Calculated properties

RuCo₂Ni₂Al₅ intermetallic (space group Amm2, no. 38); PBEsol+DMFT; electronic heat capacity coefficient γ: 17.77 mJ/(mol K²)
VPt₂S₆ (vanadium platinum sulfide) (space group C2/m, no. 12), on the lattice of SnPt2S6; PBEsol+DMFT; electronic heat capacity coefficient γ: 44.568 mJ/(mol K²)
CoPd₂Zn intermetallic (space group P4mm, no. 99), -0.75% biaxial strain in the (001) plane; PBEsol+DMFT; electronic heat capacity coefficient γ: 84.80 mJ/(mol K²)
Ti2Ag (space group I4/mmm); PBEsol+DMFT; electronic heat capacity coefficient γ: 4.869 mJ/(mol K²)
La₃Ag₂NiSn₃ intermetallic (space group P6̄2m, no. 189); PBEsol+DMFT; electronic heat capacity coefficient γ: 14.022 mJ/(mol K²)
Sr₂Cu₃O₅ (strontium copper oxide) (space group Cmmm, no. 65), -2% biaxial strain in the (010) plane; PBEsol+DMFT; electronic heat capacity coefficient γ: 9.58 mJ/(mol K²)
Mo₂IrNi intermetallic (space group Pmmm, no. 47); PBEsol+DMFT; electronic heat capacity coefficient γ: 8.488 mJ/(mol K²)
Ti₃Ru intermetallic (space group Immm, no. 71); PBEsol+DMFT; electronic heat capacity coefficient γ: 12.736 mJ/(mol K²)
La₂LuNiAl₃Ge₂ (space group Amm2, no. 38), +1% uniaxial strain along [010]; PBEsol+DMFT; electronic heat capacity coefficient γ: 10.917 mJ/(mol K²)
marcasite-type RuN₂; PBEsol+DMFT; electronic heat capacity coefficient γ: 3.396 mJ/(mol K²)
RuZn₃ intermetallic (space group Pmmm, no. 47); PBEsol+DMFT; electronic heat capacity coefficient γ: 9.960 mJ/(mol K²)
ScTiCu4SiAl (space group P4/mmm); PBEsol+DMFT; electronic heat capacity coefficient γ: 7.240 mJ/(mol K²)